Calculated properties

Compound  Symmetry  Functional  Result
orthorhombic rubidium titanium phosphide (Rb$_2$TiP$_2$)  Ibam  r2SCAN+rVV10  electron effective mass along c 1.6 m0; a-axis electron effective mass 2.2 m0; electron effective mass along b 3.4 m0
monoclinic KCdI$_2$Br  P2$_1$/m  r2SCAN+rVV10  mean K Bader volume 22.2 Å³; mean Cd Bader volume 18.7 Å³; mean I Bader volume 48.0 Å³; mean Br Bader volume 41.8 Å³